First-principles data

With DFT-HSE06, we obtain for Co4Fe4SiGe3 (Cm, No. 8) (remark: doubtful: it includes the strain energy of another functional's geometry) an energy relative to the Pm ordering of -6.041 meV/atom.
With DFT-HSE06, we obtain for MgCa2SrF8 (P2/m, No. 10) a computed VBM–CBM gap of 8.86 eV.